Computed values

Formula	Space group	System	Method	Remark	Result
RbCsSiO$_{2}$S	C2/m	-	r2SCAN+rVV10	-	cell volume per atom 24.2 Å^3/atom
SnHfSi$_{2}$O$_{7}$	C2	hafnium-site niobium (NbHf)	r2SCAN with HSE06 band edges	-	(+/0) charge transition level above the VBM 2.05 eV; (0/−) charge transition level above the VBM 2.80 eV; (−/2−) charge transition level above the VBM 3.27 eV; (−/2−) charge transition level below the CBM 0.89 eV
Cs$_{3}$Te$_{2}$OF$_{10}$	I4/mmm	-	r²SCAN	-	absolute value of the spin moment μ$_{S}$ at the O site (SOC included) 0.19 Bohr magnetons
WO3	P21/c	electrons	r2SCAN+SOC	-	maximum power factor divided by relaxation time at 300 K 13 ×10¹⁰ W/(m K² s); maximum power factor divided by relaxation time at 600 K 30 ×10¹⁰ W/(m K² s); maximum power factor divided by relaxation time at 900 K 55 ×10¹⁰ W/(m K² s)
SnCu$_{4}$Mg	F-43m	-	r²SCAN	-	formation energy from the elements -0.12 eV atom⁻¹
B$_{0.9}$P$_{0.1}$O$_{1.6}$/4H-SiC stack	-	-	r²SCAN	a learned potential made the glass	dielectric film density 1.589 g/cm^3; ε$_{∞}$ of the gate dielectric 1.922
SnAlS$_{2}$	C2/c	-	r2SCAN+rVV10	-	VBM-referenced center of mass of the occupied S 3p partial DOS -3.96 eV
Ga$_{2}$CaN$_{2}$	R-3m	-	derived from AMSET without the carriers' screening of phonons (r2SCAN's bands fitted to HSE06's, with spin-orbit coupling), and from the phonons' Boltzmann equation (r2SCAN)	-	maximum p-type thermoelectric figure of merit at 300 K (calculated κ$_{L}$) 0.0099
Al2GeSe	I-42d	-	r²SCAN	-	wavenumber of the most intense infrared band 313 cm⁻¹; band strength A of the most intense IR absorption 407 km/mol; total intensity of the IR-active modes 1394 km/mol; highest longitudinal-optic (LO) polar mode frequency 414 cm⁻¹
Pt$_{6}$PdTa$_{2}$	C2/m	-	r²SCAN	-	main component V$_{zz}$ of the EFG tensor at Ta -5.62 ×10²¹ V/m²; abs(C$_{Q}$) for Ta 431 MHz; highest nuclear quadrupole resonance frequency of tantalum 89.9 MHz; main component V$_{zz}$ of the EFG tensor at Pd -7.65 ×10²¹ V/m²; η$_{Q}$(Pd) 0.38
K4Dy3BiSe8	R-3m	-	r²SCAN	4f levels left out	computed band-gap energy 2.68 eV
SrCu2Sn2	C2/m	-	HSE	-	density of states within about 0.2 eV of the Fermi energy 0.312 states/eV per atom
Sn$_{2}$PrBaS$_{6}$	Pmc2$_{1}$	-	HSE	4f levels left out	computed lowest direct bandgap 0.97 eV; computed E$_{g}$ (with SOC) 0.97 eV; computed spin-orbit-corrected direct band-gap energy 0.97 eV
Co$_{2}$Cr	Cmcm	(010)-oriented surface, 6.4 Å film	optB86b-vdW+SOC	doubtful: it includes the strain energy of another functional's geometry	specific surface energy 3.46 J/m2
NpIr2Si2	Cmme	-	r²SCAN	not the ground state	density of states within about 0.4 eV of the Fermi energy 0.765 states/eV per atom; spin polarization P close to the Fermi level 46.51 %; largest local magnetic moment (spin contribution) 3.535 Bohr magnetons
pentavanadium octasulfide (V$_{5}$S$_{8}$)	C2/m	vanadium-site silver (Ag$_{\mathrm{V}}$) (site 3 of 3), 1 in 10	r²SCAN	-	energy of substitution 3.29 eV